DFT results

EuLu2O4 (space group Pnma); DFT-HSE06; computed bandgap energy: 2.06 eV
zinc aluminum selenide (space group No. 121); DFT-r2SCAN; avg. Bader vol. (Zn): 14.6 Å^3; avg. Bader vol. (Al): 6.4 Å^3; avg. Bader vol. (Se): 35.2 Å^3
NaLi<sub>2</sub>BiCl<sub>6</sub> (space group No. 146); AM05; formation energy per atom: -1.44 eV per atom
chalcopyrite-type CuPN<sub>2</sub>, copper interstitial; DD-RSH-CAM (remark: further charges may be stable); charge-state transition level (-/+) referenced to the VBM: 3.99 eV; charge-state transition level (-/+) under the CBM: 0.14 eV
ZrCu<sub>2</sub>Zn (space group No. 225); phonons alone in r²SCAN, at 300 K; electron mean free path λ at 300 K (r2SCAN): 7.8 nm
ErYO<sub>2</sub>Se (space group No. 156); DFT-r2SCAN; effective mass of electrons in the (001) plane: 0.60 m0; m<sub>e</sub>*[001]: 0.80 m0
Na<sub>3</sub>LiPu<sub>2</sub>Te<sub>6</sub> (space group No. 12); r²SCAN+rVV10; total magnetic moment per atom: 0.00 Bohr magnetons per atom
La<sub>4</sub>Cu<sub>2</sub>ZnMoO<sub>12</sub> (space group No. 12); r²SCAN shifted to the HSE06 gap; direct-transition absorption onset at α = 1 × 10⁴ cm⁻¹: 3.42 eV; computed absorption threshold measured from the band-gap energy: 0.02 eV; direct-transition absorption onset at α = 10 × 10⁴ cm⁻¹: 3.49 eV; α<sub>dir</sub>(589 nm): 0.00 per μm; ideal PCE at 0.5 μm absorber thickness (direct transitions only): 1.5 %
CsZnBi (space group No. 129); PET-MAD-S 1.6 (machine-learned potential) (remark: without LO-TO splitting); highest phonon wavenumber at q = 0 (without LO–TO splitting): 150 cm⁻¹
KLiHg<sub>2</sub>I<sub>6</sub> (space group No. 148); r²SCAN+rVV10; K-site V<sub>zz</sub>: -0.029 ×10²¹ V/m²; potassium electric field gradient (EFG) asymmetry parameter: 0.00; magnitude of e²qQ/h at the K site: 0.042 MHz; position of the highest-frequency peak in the potassium NQR spectrum: 0.021 MHz; Li-site V<sub>zz</sub>: 0.00 ×10²¹ V/m²; I-site V<sub>zz</sub>: 56.1 ×10²¹ V/m²
Pt<sub>4</sub>Ag (space group No. 166), (0001) slab, 11.6 Å film; DFT-r2SCAN; computed bandgap energy: 0.00 eV
CsNa<sub>2</sub>Bi (space group No. 164); DFT-HSE06; computed bandgap energy: 0.47 eV
Ag<sub>2</sub>Al<sub>2</sub>Se<sub>3</sub>S (space group No. 5); DFT-r2SCAN; avg. Bader vol. (Ag): 22.8 Å^3; avg. Bader vol. (Al): 6.0 Å^3; avg. Bader vol. (Se): 34.1 Å^3; avg. Bader vol. (S): 29.6 Å^3
MnTi<sub>2</sub>S<sub>6</sub> (space group No. 164); r²SCAN+rVV10; magnetization: 0.21 T
gamma-brass Cu<sub>9</sub>In<sub>4</sub>, aluminum dissolved at low concentration; DFT-r2SCAN (remark: it replaces In); ΔH<sub>sol</sub> at saturation: 0.09 eV; volume change of the host lattice: -6.0 Å³ per solute atom
BiScS<sub>2</sub> (space group No. 156); r²SCAN+rVV10; formation energy per atom: -1.40 eV per atom